Sc5Pd2H6 [I4/mmm] by DFT (r2SCAN) (remark: the crystal is unstable) -> ΔE for H2 release 2.03 eV per molecule